Calculated properties

compound; symmetry; functional; EFG tensor eigenvalue Vzz for O [×10²¹ V/m²]; asymmetry parameter of the electric field gradient at O; size of the O NMR quadrupolar coupling CQ [MHz]; highest pure quadrupole resonance frequency of oxygen [MHz]; EFG tensor eigenvalue Vzz for N [×10²¹ V/m²]; asymmetry parameter of the electric field gradient at N
C13H18BrNO; P21; r2SCAN+rVV10; -15.9; 0.99; 9.84; 2.61; -10.1; 0.01